Ba-Pt-Ga-Al compound Ba2PtGaAl2 (P4mm) by r²SCAN → width of hyperbolic range 0.00 eV, mean interband ε2 from 800 to 2500 nm 26
Mg-Hf-Pd compound MgHf2Pd2 (P4/mbm) by r²SCAN → width of hyperbolic range 0.00 eV, mean interband ε2 from 800 to 2500 nm 45
δ-Pd2Al3 by r²SCAN → width of hyperbolic range 0.00 eV, mean interband ε2 from 800 to 2500 nm 13
Ba-Zn-In-Sn compound BaZnInSn2 (I-4m2) by r²SCAN → width of hyperbolic range 0.06 eV, mean interband ε2 from 800 to 2500 nm 31
Ca-Pd-Sn compound Ca2Pd3Sn2 (C2/m) by r²SCAN → width of hyperbolic range 0.00 eV, mean interband ε2 from 800 to 2500 nm 35
La-Mg-Co-Zn compound La2MgCoZn (P4/mmm) by r²SCAN → width of hyperbolic range 0.00 eV, mean interband ε2 from 800 to 2500 nm 44
La2Ni4GaSi (P-3m1) by r²SCAN → width of hyperbolic range 0.00 eV, mean interband ε2 from 800 to 2500 nm 27
Mg-Zn-Ga compound Mg14ZnGa (P-6m2) by r²SCAN → width of hyperbolic range 0.00 eV, mean interband ε2 from 800 to 2500 nm 89
Sm-Pd-In compound Sm4Pd10In21 (C2/m) by r²SCAN → width of hyperbolic range 0.00 eV, mean interband ε2 from 800 to 2500 nm 43
Sr2Ni2Sn2N (strontium nickel tin nitride) (C2/m) by r²SCAN → width of hyperbolic range 0.10 eV, mean interband ε2 from 800 to 2500 nm 24
La6CuAl (I4/mmm) by r²SCAN → width of hyperbolic range 0.00 eV, mean interband ε2 from 800 to 2500 nm 45
Sc-Zr compound ScZr8 (I4/mmm) by r²SCAN → width of hyperbolic range 0.00 eV, mean interband ε2 from 800 to 2500 nm 35
Sr2Mg2Zn3 (C2/m) by r²SCAN → width of hyperbolic range 0.00 eV, mean interband ε2 from 800 to 2500 nm 43
Sr2P3 (strontium phosphide) (Pnna) by r²SCAN → width of hyperbolic range 0.38 eV, mean interband ε2 from 800 to 2500 nm 5.3
Mg-Au-Zn compound Mg4AuZn3 (R-3m) by r²SCAN → width of hyperbolic range 0.00 eV, mean interband ε2 from 800 to 2500 nm 56
Y-Sc-Ga compound YScGa6 (P-6m2) by r²SCAN → width of hyperbolic range 0.00 eV, mean interband ε2 from 800 to 2500 nm 46
PtAgAu (P3m1) by r²SCAN → width of hyperbolic range 0.00 eV, mean interband ε2 from 800 to 2500 nm 33
V5Si3B (P63/mcm) by r²SCAN → width of hyperbolic range 0.00 eV, mean interband ε2 from 800 to 2500 nm 47
Y-Ni-Cu compound YNiCu11 (C2/m) by r²SCAN → width of hyperbolic range 0.00 eV, mean interband ε2 from 800 to 2500 nm 52
Na-Ba-Pd compound Na2Ba3Pd (Cmmm) by r²SCAN → width of hyperbolic range 0.00 eV, mean interband ε2 from 800 to 2500 nm 23
Ba-Au-Zn-Ga compound Ba2Au4ZnGa3 (P-4m2) by r²SCAN → width of hyperbolic range 0.00 eV, mean interband ε2 from 800 to 2500 nm 32
Zr6IrGe2 (zirconium iridium germanide) (P-62m) by r²SCAN → width of hyperbolic range 0.00 eV, mean interband ε2 from 800 to 2500 nm 40
V-Mo compound V5Mo7 (C2/m) by r²SCAN → width of hyperbolic range 0.00 eV, mean interband ε2 from 800 to 2500 nm 44
Sc-Cu-Au compound Sc5CuAu4 (P4/mmm) by r²SCAN → width of hyperbolic range 0.00 eV, mean interband ε2 from 800 to 2500 nm 20
Mg-Rh-Pd compound Mg5Rh2Pd (Pbam) by r²SCAN → width of hyperbolic range 0.00 eV, mean interband ε2 from 800 to 2500 nm 32
PtRhO2 (platinum rhodium oxide) (R-3m) by r²SCAN → width of hyperbolic range 0.75 eV, mean interband ε2 from 800 to 2500 nm 6.2
Sr2AuIn6 (P-3m1) by r²SCAN → width of hyperbolic range 0.00 eV, mean interband ε2 from 800 to 2500 nm 50
Ba-Ca-Au compound BaCa2Au3 (Cmmm) by r²SCAN → width of hyperbolic range 0.00 eV, mean interband ε2 from 800 to 2500 nm 18
Sc5CS5 (C2/m) by r²SCAN → width of hyperbolic range 0.00 eV, mean interband ε2 from 800 to 2500 nm 1.7
Zr4CuGe (zirconium copper germanide) (P4/mcc) by r²SCAN → width of hyperbolic range 0.00 eV, mean interband ε2 from 800 to 2500 nm 44
Ca4LaY3Se8 (calcium lanthanum yttrium selenide) (R-3m) by r2SCAN+rVV10 → width of hyperbolic range 0.00 eV, mean interband ε2 from 800 to 2500 nm 3.0
Y-Pd-Al compound Y3Pd4Al7 (C2/m) by r²SCAN → width of hyperbolic range 0.00 eV, mean interband ε2 from 800 to 2500 nm 46